| Compound | Space group | Theory | Remark | Result |
|---|---|---|---|---|
| Li5GaS4 | P21/m | r2SCAN | - | bulk modulus B0 36 GPa |
| P-6m2 WN (0001)/I41/amd SrCu2O2 (100) interface | - | r2SCAN+rVV10 | this method failed a lab check: work of separation | work of separation 2.64 J/m2 |
| Ce3Al intermetallic | P21/m | r2SCAN | - | N(EF) 1.78 per eV per atom |
| ordered Ba0.5Sr0.5MoO4 | I-4m2 | r2SCAN | - | distance to the convex hull 50 meV atom⁻¹; E_coh 5.87 eV per atom; crystal density 4.19 g/cc |
| Ba3Cu2Fe2O5Se2 | I4/mmm | r2SCAN | - | site-averaged Fe spin moment (incl. induced contributions) 4.8 μB |
| NaHf3N4 (sodium hafnium nitride) | P63/mmc | PBEsol | - | bulk modulus B0 163 GPa |
| SrCo6O11 (strontium cobalt oxide) | P63/mmc | r2SCAN+U | - | specific heat (300 K) 0.519 J/(g K) |
| Ca6 F1 Ga2 N1 | Fm-3m | r2SCAN | - | atomic volume 22.8 Å³ per atom |